With r²SCAN, we obtain for MgCu4Zn2 [I4/mmm] a volume of the conventional unit cell (Z = 2) of 189.0 Å³ and a volume per atom of 13.50 Å³. Calculations on TaFe<sub>3</sub>B<sub>2</sub> [P6/mmm] with r²SCAN yield a unit cell volume of 61.26 Å³ and a number of atoms in the cell of 6. Calculations on Li2PtSb [F-43m] with r²SCAN yield a unit cell volume of 251.2 Å³, a number of atoms in the cell of 16 and a volume per atom of 15.70 Å³. With GFN1-xTB (tight binding), we obtain for fcc Pd a volume of the unit cell of 63.37 Å³, a number of atoms in the cell of 4 and a volume per atom of 15.84 Å³. Calculations on B20 PtAl [P2<sub>1</sub>3] with r²SCAN yield a unit cell volume (8 atoms) of 116.1 Å³. With PET-OMat-S (machine-learned potential), we obtain for RuNiAl<sub>2</sub> [I4/mmm] a volume of the unit cell of 204.6 Å³, a number of atoms in the cell of 16 and a volume per atom of 12.79 Å³. With r²SCAN, we obtain for Ba<sub>2</sub>ScNbO<sub>6</sub> [P4/mmm] a volume of the unit cell (10 atoms) of 140.7 Å³. Calculations on Na<sub>3</sub>SI [Pm-3m] with r2SCAN+D4 yield a unit-cell volume (Z = 1) of 145.8 Å³. With rSCAN, we obtain for GaB<sub>2</sub>NSb<sub>2</sub> [P3m1] a volume of the conventional unit cell (6 atoms) of 97.62 Å³ and a volume per atom of 16.27 Å³. Calculations on rock-salt ZnTe [Fm-3m] with PET-OMat-S (machine-learned potential) yield a cell volume V of 193.5 Å³ and a number of atoms in the cell of 8. Calculations on In<sub>2</sub>Ga<sub>3</sub>As<sub>3</sub>Sb<sub>2</sub> [R3m] with r²SCAN yield a conventional cell volume (hexagonal axes, 30 atoms) of 826.9 Å³. With PBE, we obtain for Si<sub>8</sub>C<sub>7</sub>Ge [Pm] a conventional cell volume of 184.7 Å³ and a number of formula units Z of 1. Calculations on Fe2ZnAl [Cmmm] with r²SCAN yield a unit cell volume of 101.4 Å³, a number of formula units Z of 2 and a volume per atom of 12.67 Å³. Calculations on CoCu<sub>3</sub>Al<sub>4</sub> [P4/mmm] with r²SCAN yield a unit cell volume (8 atoms) of 99.76 Å³. With r²SCAN, we obtain for BaAgAuSb2 [P4/nmm] a unit cell volume (Z = 2) of 271.5 Å³. Calculations on Ba<sub>2</sub>ScAuO<sub>4</sub> [P4/mmm] with LDA yield a cell volume V (Z = 1) of 134.3 Å³.